Computed values

[r²SCAN] tetragonal Sc-Ru-Pt compound Sc2RuPt (space group P4/mmm): absorption cross section per unit volume of a small sphere in water from 400 to 700 nm = 18 μm²/μm³, absorption cross section per unit volume of a small sphere in water from 700 to 1350 nm = 5.4 μm²/μm³
[vdW-DF] orthorhombic Sr2IrRhN2 (strontium iridium rhodium nitride) (space group Pmmm): frequency of the lowest Γ-point optical mode (negative values denote imaginary frequencies) = 65.72 cm^-1
[r²SCAN] GaNbO4 (space group C2/m): phonon free energy Fph(50 K) = 72 meV/atom, phonon free energy Fph(100 K) = 71 meV/atom, phonon free energy Fph(200 K) = 63 meV/atom, phonon free energy Fph(298 K) = 48 meV/atom, phonon free energy Fph(600 K) = -32 meV/atom, phonon free energy Fph(1000 K) = -193 meV/atom
[GGA-PBEsol] trigonal Sb2AlP2As (space group P-3m1): c-axis resistivity–mean free path product = 12.18 10⁻¹⁶ Ω m², Poisson's ratio (Voigt–Reuss–Hill average) = 0.297, longitudinal sound velocity vl (polycrystalline) = 5.059 km s⁻¹, shear sound speed (polycrystalline) = 2.718 km s⁻¹, ΘD (elastic) = 330.8 K